DFT results

| Crystal | Space group | Functional | Spin splitting between the valence band edges [eV] | Opposite-spin CBM relative to the overall CBM [eV] |
|---|---|---|---|---|
| RaUS3 | Pnma, No. 62 | r²SCAN+rVV10 | 1.45 | 0.92 |